Calculated properties

## trigonal ThCdTeO$_6$ (#163)
r²SCAN results
hole mass (in the ab plane): 3.2 m_e
hole mass (along c): 2.6 m_e

## monoclinic VCsOBr$_4$ (#5)
r2SCAN+rVV10 results
hole mass (at 2° from c): 1.2 m_e
hole mass (at 2° from the normal to the bc plane): 4.9 m_e
hole mass (along b): 13 m_e

## rhombohedral ZrPm$_3$K$_3$S$_8$ (#166)
r2SCAN+rVV10 results
hole mass (in the ab plane): 0.64 m_e
hole mass (along c): 7.5 m_e

## monoclinic AlAgTeS (#9)
r2SCAN+rVV10 results
hole mass (at 19° from the normal to the bc plane): 0.34 m_e
hole mass (along b): 1.2 m_e
hole mass (at 19° from c): 1.6 m_e